DFT results

According to r2SCAN+rVV10, OsOCl3 [P42/mnm] has an atomic volume of 21 Å^3/atom.

At the r²SCAN level, orthorhombic Mg$_2$Pt$_2$Ru$_3$IrO$_{16}$ [Imm2, #44] shows an atomic volume of 11 Å^3/atom.

According to MACE-MPA-0 (machine-learned potential), tetragonal CoAg$_5$ [P4/mmm, #123] has an atomic volume of 17 Å^3/atom.

According to r²SCAN, orthorhombic LaCoGe$_2$ [Cmcm, #63] has an atomic volume of 19 Å^3/atom.

According to r²SCAN, orthorhombic TlIrOsO$_6$ [Imma, #74] has an atomic volume of 14 Å^3/atom.

According to r²SCAN, rhombohedral Ti$_3$NbV$_8$ [R3m, #160] has an atomic volume of 15 Å^3/atom.

According to r²SCAN, tetragonal Zr$_2$Bi [I4/mmm, #139] has an atomic volume of 24 Å^3/atom.

According to r²SCAN, monoclinic Fe$_4$CoGeAs$_3$ [Cm, #8] has an atomic volume of 15 Å^3/atom.